| formula | space group | functional | CIELAB lightness L* | CIE a* | b* | C*ab |
|---|---|---|---|---|---|---|
| ScZrSi | P4/nmm | DFT (r2SCAN) | 78 | -5 | 0.00 | 5 |
| monoclinic Cu5In | #12 | DFT (r2SCAN) | 83 | 17 | 15 | 22 |
| tetragonal LaNi4Sn2 | #140 | DFT (r2SCAN) | 73 | 3 | -2 | 4 |
| Zr4Pt2O | Fd-3m | DFT (r2SCAN) | 73 | 4 | -1 | 4 |
| hexagonal Zr6RuSi2 | #189 | DFT (r2SCAN) | 77 | -1 | 1 | 1 |
| orthorhombic PtSi | #63 | DFT (r2SCAN) | 73 | 0.00 | -4 | 4 |
| UNi2Si2 | I4/mmm | DFT (r2SCAN) | 75 | -1 | 12 | 12 |
| tetragonal Sr3In | #123 | DFT (r2SCAN) | 83 | -2 | 21 | 21 |